Computed values

r2SCAN+U predicts that Rb$_{2}$Cr(SO$_{4}$)$_{2}$·6H$_{2}$O [P2$_{1}$/c] has a DOS effective mass m$_{d}$* of the conduction band of 16 m₀, an electron effective density of states (Nc) at 300 K of 1.6e+21 cm⁻³, a gap to the next-higher conduction band in the same spin channel of 0.00 eV, a spin splitting between the conduction band edges of 0.27 eV, a hole DOS effective mass of 15 m₀ and a 300 K effective density of valence-band states N$_{V}$ of 1.4e+21 cm⁻³.
r2SCAN+U+rVV10 predicts that Cr(NH$_{3}$)$_{2}$HP$_{2}$O$_{7}$·3H$_{2}$O [P$\bar{1}$] has a DOS effective mass m$_{d}$* of the conduction band of 17 m₀, an electron effective density of states (Nc) at 300 K of 1.7e+21 cm⁻³, a gap to the next-higher conduction band in the same spin channel of 0.18 eV, a hole DOS effective mass of 23 m₀, a 300 K effective density of valence-band states N$_{V}$ of 2.8e+21 cm⁻³ and a splitting between the top valence band and the next same-spin band of 0.07 eV.